At the r2SCAN meta-GGA level, Zr6AlSb2 [P-62m, No. 189] shows a bulk modulus K of 113 GPa. At the r²SCAN+D3(BJ) level, Na2AcYS4 [P2/m, No. 10] shows a low-frequency dielectric constant of 13.4.